Calculated properties

| Compound | Space group | Case | Method | Remark | Result |
|---|---|---|---|---|---|
| Rb3CoH6 | Fm-3m | +2.4% biaxial strain in the (111) plane | hybrid DFT (HSE06) | - | computed minimum vertical band gap 4.391 eV; median optical transition energy 8.122 eV; energy difference ΔE with respect to the unstrained lattice 2.298 meV per atom; mean in-plane stress σ∥ (positive = tensile) 1.022 GPa |
| K₂CeCuF₈ | P1̄, no. 2 | - | DFT (r2SCAN) | - | computed band gap Eg 1.05 eV |
| Pm-3m PdCu3(110) on Pnma GdAlO3(100) | - | - | r2SCAN+rVV10 with HSE06 band edges | this method failed a lab check: a barrier's change between two metals on one substrate; 4f levels left out | n-type SBH 3.44 eV; p-type SBH 3.40 eV |
| CuInHfSeS2 | Cmcm | - | r2SCAN shifted to the HSE06 gap | - | index of refraction along a at a wavelength of 589 nm 3.46; refractive index for 589 nm light polarised parallel to the b-axis 3.35; RI at 589 nm (along c) 3.65 |
| Rb₃Pb₂PaO₆ | P3̄m1, no. 164 | - | DFT (r2SCAN) | - | DOS effective mass md* of the conduction band 3.4 m0; CB effective density of states at 300 K 1.6e+20 per cm³; E_CB2 − E_CB1 0.39 eV; hole effective mass 1.9 m0; mdh* 6.3 m0; effective valence band density of states (300 K) 4e+20 per cm³ |
| PdAs | P63/mmc | - | DFT (r2SCAN) | - | electronic DOS at the Fermi energy 0.43 per eV per atom |
| Y₅Pd₂In₄ (110) surface | Pbam, no. 55 | terminated by a half-occupied layer of In, with Pd, Y, Pd, In, 2 Y, 2 Y, In, Pd, Y, Pd, 2 In and In beneath and, on the other side, terminated by a half-occupied layer of In, with In, Y, 2 Y, Y, In, 2 In and Pd beneath | DFT (r2SCAN) | - | mean surface energy γ 1.20 J m⁻²; mean tensile surface stress τ (in-plane average) 0.7 N/m |
| C₅H₁₆Cl₂O₉P₂Zn | P1̄, no. 2 | - | r2SCAN+rVV10 shifted to the HSE06 gap | - | absorption threshold for vertical transitions at α = 1 μm⁻¹ 6.54 eV; computed absorption onset energy minus bandgap 0.29 eV; absorption threshold for vertical transitions at α = 10 μm⁻¹ 7.24 eV; direct contribution to the absorption coefficient at 589 nm 0.00 per μm; η_max of an ideal 0.5 μm thick solar cell (direct transitions only) 0.0 % |